DFT results

Within r2SCAN+rVV10, Ir(SH)S in R3m is found to have a conduction-band density-of-states effective mass of 1.7 m_0, an effective DOS Nc (T = 300 K) of 5.5e+19 cm⁻³, a gap to the next-higher conduction band of 1.37 eV, a hole eff. mass of 1.0 m_0, a hole DOS effective mass of 4.4 m_0 and a valence band effective density of states Nv at 300 K of 2.3e+20 cm⁻³. Ce₂HfVN₅ (cerium hafnium vanadium nitride) in Cmc2₁ was studied in r²SCAN, where its average net Bader charge per Ce atom equals 1.94 e, its average net Bader charge per Hf atom equals 2.31 e, its average net Bader charge per V atom equals 1.85 e and its average net Bader charge per N atom equals -1.61 e. Within r²SCAN, CaAgP in P63/mmc (remark: without LO-TO splitting) is found to have a maximum zone-center phonon frequency (no LO-TO splitting) of 265 cm-1. Within r²SCAN, CuCd2InSe4 in Cm is found to have a length of lattice vector a of 15.67 angstrom, a length of lattice vector b of 4.220 angstrom, a lattice parameter c of 7.291 angstrom, a ρ of 5.596 g/cm3, a ⟨dNN⟩ of 2.529 angstrom and a conventional unit cell angle β of 117.7 °. ZrCrSi (zirconium chromium silicide) in P4/nmm was studied in r²SCAN, where its net magnetization equals 0.0 μB/atom. Within r²SCAN, La3Mg2In4 in C2/m is found to have a Vzz at the Mg nucleus of 1.61 ×10²¹ V/m², an EFG asymmetry parameter η at the Mg site of 0.03, a modulus of the magnesium nuclear quadrupole coupling e²Qq/h of 7.77 MHz and a highest nuclear quadrupole resonance frequency of magnesium of 2.33 MHz. SrLaBiTe (strontium lanthanum bismuth telluride) in F-43m was studied in r2SCAN+rVV10, where its modulus of elasticity in shear equals 26 GPa and its modulus of elasticity equals 64 GPa. In₂O(AsO₄) in P-1 was studied in r²SCAN, where its 5s orbital population per In atom (occupied states) equals 0.7, its VBM-referenced center of mass of the occupied In 5s partial DOS equals -4.62 eV, its 5p orbital population per In atom (occupied states) equals 0.8, its VBM-referenced center of mass of the occupied In 5p partial DOS equals -3.63 eV, its 4s orbital population per As atom (occupied states) equals 0.6 and its VBM-referenced center of mass of the occupied As 4s partial DOS equals -9.62 eV. ScCuAu₄ intermetallic in P4/mmm was studied in r²SCAN, where its free-carrier plasma energy without interband screening equals 5.80 eV, its minimum Drude plasma frequency over polarization directions equals 5.64 eV, its plasmonic FOM (−Re ε/Im ε) at 633 nm equals 0.23, its solar absorptance at zero transmittance equals 39 %, its T_vis of a 10 nm film equals 32 % and its width of the hyperbolic frequency range equals 0.00 eV. Within GGA-PBEsol, AuAgCo₆In₄ intermetallic in P3m1 is found to have an enthalpy of formation of 0.2 eV atom⁻¹. Within r²SCAN, Sr₂SnS₅ (strontium tin sulfide) in P2₁2₁2 is found to have a smallest sulfur–sulfur separation d_min of 2.08 angstrom, a Sn–S nearest-neighbor distance of 2.43 angstrom and a Sr–S nearest-neighbor distance of 2.98 angstrom. A (010) slab of Pb₃Zn₂S₅ (lead zinc sulfide) in C2/m (4.1 Å film) was studied in r²SCAN, where its surface ionization potential equals 5.6 eV. La₂BiO₂ (lanthanum bismuth oxide) in Ibam (temperature: 300, bands: hse06, doping: 20) was studied in Boltzmann transport with scattering in proportion to the density of states (r2SCAN's bands fitted to HSE06's, with spin-orbit coupling), where its n-type Seebeck coefficient S (n = 10²⁰ cm⁻³, T = 300 K, scattering rate ∝ DOS) equals -50 μV K⁻¹ and its p-type Seebeck coefficient S (10²⁰ cm⁻³, 300 K, DOS-proportional scattering) equals 133 μV K⁻¹. Na3CoH6 in Pnma was studied in r2SCAN shifted to the HSE06 gap, where its absorption threshold for vertical transitions at α = 1 μm⁻¹ equals 4.68 eV, its calculated E_onset − Eg equals 0.21 eV, its absorption threshold for vertical transitions at α = 10 μm⁻¹ equals 6.30 eV, its direct absorption coefficient at 589 nm equals 0.00 per μm and its limiting efficiency of a 0.5-micrometre-thick solar cell based on the direct absorption spectrum equals 0.0 %. Within r2SCAN+rVV10, CaSn₄Se₆ (calcium tin selenide) in P1 is found to have an electron effective mass along a direction 15° from the reciprocal axis c* of 0.26 m_0, an effective mass of electrons at an angle of 15° to the crystallographic b axis of 2.7 m_0 and a me* at 6° from a of 3.5 m_0. Ti₆O (titanium oxide) in P-31c (at 600 K) was studied in r²SCAN, where its 50% thermal conductivity accumulation frequency equals 111 cm-1 and its 90% thermal conductivity accumulation frequency equals 209 cm-1.